DFT-HSE06 predicts that CmOI (Pmmn) has a calculated smallest valence-to-conduction band separation at the same k-point of 3.95 eV.